Simulation summary

TiPbS₃ (Pm3̄m) by DFT-PBEsol => volume of the unit cell (Z = 1) 104.0 Å³
In₂ZnTi₂Zr (I4/mmm) by DFT-PBEsol => volume of the unit cell 436.9 Å³, number of formula units Z 4